Task: estimate the DFT (PBEsol) result for cubic AgIrHfSc (#216).
Answer: volume of the unit cell 284.0 Å³, number of atoms in the cell 16 and volume per atom 17.75 Å³

Q: What does SevenNet-0 (machine-learned potential) give for cubic GaLiRb₂F₆ (#225)?
A: The volume of the unit cell is 577.2 Å³, the number of formula units Z is 4 and the volume per atom is 14.43 Å³.